We ran HSE06 on a (110)-oriented surface of cubic Cd$_{8}$Te$_{7}$Se in No. 216 (terminated by Cd$_{4}$Te$_{3}$Se over Cd$_{4}$Te$_{4}$, from the bulk band edges) and found that its surface ionization energy is 5.76 eV.